Computed values

## BaAcTcN4 [P21/m]
DFT-r2SCAN results
hull distance: 0.0 meV/atom
cohesive energy per atom: 5.38 eV atom⁻¹
theoretical density: 6.38 g cm⁻³
SOC-corrected formation energy: -0.955 eV atom⁻¹